Formula	Symmetry	Method	r2SCAN resistivity of a square wire of width 8 nm at 300 K [μΩ·cm]
CsTi6Ge2Si4Te6	Fmmm, no. 69	r²SCAN	25.8